gold aluminum sulfide AuAlS2 [No. 194], at a temperature of 300 K
functional: r2SCAN meta-GGA
κ_lat: 18 W m⁻¹ K⁻¹
isotopically pure lattice thermal conductivity: 18 W m⁻¹ K⁻¹
lattice thermal conductivity including grain-boundary scattering (100 nm grains): 9.6 W m⁻¹ K⁻¹
thermal diffusivity of the lattice: 9.8 mm²/s
isochoric heat capacity per unit volume: 1.86 MJ/(m³ K)
anharmonic phonon linewidth as a percentage of phonon frequency (weighted by heat capacity): 1.3

manganese titanium sulfide MnTi2S4 [No. 12]
functional: r2SCAN meta-GGA
bulk-to-shear modulus ratio: 1.49
longitudinal sound velocity: 5.96 km/s
shear-wave speed cs: 3.55 km/s
mean sound speed: 3.93 km/s
T_Debye: 449 K
lower limit of lattice thermal conductivity: 1.1 W m⁻¹ K⁻¹

intermetallic NiCuSn2 [No. 51]
functional: HSE12
density of states within about 0.4 eV of the Fermi energy: 0.335 states/eV per atom

Na4MgTeO6 [C2], F on O's site, site 4c at 0.24 0.35 0.71
functional: r²SCAN with HSE06 band edges
emission FWHM at room temperature for hole capture in charge state 0: 0.79 eV

layered perovskite Nb2Sr2O7 [No. 36], -1% uniaxial deformation along [100]
functional: DFT (PBEsol)
strain energy Es: 1.041 meV atom⁻¹
σ (uniaxial, tension positive): -2.305 GPa

WSiO5 [No. 15], holes
functional: r²SCAN with spin–orbit coupling
Seebeck coefficient α for a doping density of 1e+18/cm³ at 900 K: 823 μV/K
Seebeck coefficient α for a doping density of 1e+19/cm³ at 900 K: 625 μV/K
Seebeck coefficient α for a doping density of 1e+20/cm³ at 900 K: 427 μV/K
Seebeck coefficient α for a doping density of 1e+21/cm³ at 900 K: 230 μV/K

silver tin titanium sulfide Ag2SnTiS4 [No. 31], substitutional lithium on the tin site (LiSn), 1 of 4 replaced
functional: DFT (PBEsol)
substitution energy E_sub: -1.31 eV

TiSi2(010) [Cmcm] grown on rhombohedral Sb2TeSe2(0001)
functional: r²SCAN+rVV10
shortest interfacial contact distance: 2.60 Å

intermetallic Ti4RhCu [No. 65]
functional: r2SCAN meta-GGA
Drude plasma frequency: 2.87 eV
rms electron group velocity at EF: 3.27 ×10⁵ m/s
ρλ: 20.8 ×10⁻¹⁶ Ω m²
smallest principal plasma frequency: 2.84 eV
max. plasma freq.: 2.90 eV
electrical resistivity times electron mean free path (ρ·λ) for transport along the best axis: 19.8 ×10⁻¹⁶ Ω m²

C11H16Cl2HgN4 [P-1]
functional: r²SCAN+rVV10
H–C nearest-neighbor distance: 1.08 Å
N–C nearest-neighbor distance: 1.33 Å
N–Hg nearest-neighbor distance: 2.34 Å
Hg–Cl nearest-neighbor distance: 2.42 Å

intermetallic CaNiAl3 [No. 107]
functional: r2SCAN meta-GGA
real relative permittivity (n² − k²) at 633 nm: -9.1
imaginary dielectric function ε2(633 nm): 13

rubidium neodymium molybdenum oxide RbNdMo2O8 [No. 60], neodymium on the rubidium site (NdRb)
functional: r²SCAN with HSE06 band edges
emission FWHM at room temperature for hole capture in charge state +1: 0.52 eV

sodium nickel oxide Na4Ni5O10 [No. 2]
functional: r²SCAN+U
me* (18° from c*): 3.5 mₑ
electron eff. mass (8° off the (100) normal): 13 mₑ
conduction-band effective mass at 16° to the b direction: 32 mₑ

manganese iron gallium nitride Mn2FeGaN [No. 12]
functional: r2SCAN meta-GGA
elastic shear modulus: 78.9 GPa
Young's modulus: 196 GPa
lateral contraction ratio ν: 0.24
mass per unit volume: 6.93 g/cm3
bulk modulus B: 127 GPa
A^U: 0.11

molybdenum chromium germanide MoCr2Ge [No. 40]
functional: r2SCAN meta-GGA
normalized volume derivative of the magnetic moment, (V/M)(dM/dV): 3.81
bulk modulus B: 139 GPa

erbium cobalt silicide ErCoSi [No. 62], (001) slab, Er-terminated, with Si beneath
functional: r2SCAN meta-GGA
mean tensile surface stress (τ11 + τ22)/2: 2.4 N/m

copper cobalt oxide Cu3Co4O7 [No. 156]
functional: r²SCAN+U
magnetic moment per atom: 0.00 Bohr magnetons per atom

Sr3GdSb3 [Cc]
functional: r²SCAN+rVV10
formation energy: -1.30 eV atom⁻¹

rubidium actinium osmium oxide Rb2AcOsO6 [No. 225]
functional: r2SCAN meta-GGA
μ_0M_s: 0.069 T
DOS spin polarization at EF: 88 %

SmOCl [P4/nmm], holes
functional: r²SCAN with spin–orbit coupling
(PF/τ)_max (300 K): 28 ×10¹⁰ W/(m K² s)
(PF/τ)_max (600 K): 51 ×10¹⁰ W/(m K² s)
(PF/τ)_max (900 K): 62 ×10¹⁰ W/(m K² s)

Al0.9Sc0.1O1.5/4H-SiC
functional: dielectric-dependent PBE0
remark: a learned potential made the glass
computed Eg (insulator): 7.00 eV

intermetallic Cs2NaBi [No. 63]
functional: HSE06 hybrid DFT
computed Eg^dir: 0.82 eV
computed E_gap with SO coupling: 0.27 eV
computed smallest direct gap including spin–orbit coupling (SOC): 0.40 eV

BaAl2TeO6 [C2/c]
functional: r2SCAN meta-GGA
me* (DOS): 6.9 mₑ
electron effective density of states (Nc) at room temperature: 4.5e+20 cm^-3
CB1–CB2 separation: 0.06 eV
effective mass of holes: 6.5 mₑ
mh* (DOS): 10 mₑ
NV (300 K): 8.5e+20 cm^-3

CuZn(110) bonded to Al-ended V2AlC(0001)
functional: r²SCAN+rVV10
W_sep: 2.80 J/m2
work of adhesion (limited to the metal's work of cohesion): 2.80 J/m2
contact angle: 43 °
interface spacing: 2.17 Å